Calculated properties

DFT-PBEsol run on LaGd2In3 (P4/mmm) finished: formation enthalpy = -0.55 eV per atom
rev-vdW-DF2 run on CuTaF6 (C2/m, #12) finished: formation enthalpy = -2.73 eV per atom
r²SCAN+D3(BJ)-ATM run on LuAg2GaS4 (I-4, #82) finished: formation enthalpy = -1.03 eV per atom
DFT (r2SCAN) run on TiNiGe (P4/nmm, #129) finished: formation enthalpy = -0.66 eV per atom
DFT-PBEsol run on MnFe2Pt2Co5 (P4/mmm, #123) finished: formation enthalpy = 0.00 eV per atom
r²SCAN+rVV10 run on Cd2Sb2AsI (C2/c, #15) finished: formation enthalpy = -0.24 eV per atom
SOGGA run on Sr3Pd6Sn3As2P (Fmm2, #42) (remark: doubtful: it includes the strain energy of another functional's geometry) finished: formation enthalpy = -0.76 eV per atom
DFT (r2SCAN) run on Mg3Ir5Si2 (P4/mbm, #127) finished: formation enthalpy = -0.55 eV per atom
r²SCAN+rVV10 run on AlSb (Cm) finished: formation enthalpy = -0.12 eV per atom [observed: AlSb (F-43m): formation enthalpy -50.4 kJ/mol (298 K)]
revPBE run on zircon-type ytterbium vanadate finished: formation enthalpy = -2.58 eV per atom
DFT (r2SCAN) run on barium monoferrite (I4_1/a, #88) finished: formation enthalpy = -1.97 eV per atom
r²SCAN+rVV10 run on HgGaAlSe4 (I-4, #82) finished: formation enthalpy = -0.70 eV per atom